Calculations on As4NI [P3m1] with rev-vdW-DF2 yield a conventional cell volume of 256.5 Å³ and a number of atoms in the cell of 12.
Calculations on Cr8Pt [I4/mmm] with SevenNet-l3i5 (machine-learned potential) yield a unit-cell volume (18 atoms) of 218.5 Å³ and a volume per atom of 12.14 Å³.
With r2SCAN meta-GGA, we obtain for CoTi3Te6 [R-3] a unit cell volume (hexagonal axes, 30 atoms) of 742.8 Å³ and a volume per atom of 24.76 Å³.
With DFT (PBEsol), we obtain for fluorite-type PtSn2 [Fm-3m] a unit cell volume (12 atoms) of 268.4 Å³ and a volume per atom of 22.37 Å³.
Calculations on YbPd3B2 [P6/mmm] with r2SCAN-L yield a cell volume V of 82.79 Å³ and a number of formula units Z of 1.
With PBE+U, we obtain for Li2Co2TeO6 [C2/m] a unit-cell volume of 239.1 Å³ and a number of atoms in the cell of 22.
With DFT-LDA, we obtain for brucite MgH2O2 [P-3m1] a volume of the unit cell (5 atoms) of 36.95 Å³.
Calculations on PbZnTe2 [I4/mcm] with DFT (PBEsol) yield a cell volume V (16 atoms) of 432.6 Å³.
With r2SCAN+rVV10, we obtain for Pb6Te5I2 [C2/m] a volume of the conventional unit cell (Z = 2) of 952.4 Å³.
With r2SCAN meta-GGA, we obtain for BaPd2Sb2 [P4/nmm] a unit cell volume (Z = 2) of 245.6 Å³.
With HSE06+D3, we obtain for C7H7NO3Se [P-1] a volume of the conventional unit cell of 390.4 Å³ and a number of formula units Z of 2.
With r2SCAN meta-GGA, we obtain for Hg2CdO2(SO4) [P-1] a volume of the conventional unit cell (Z = 2) of 295.4 Å³.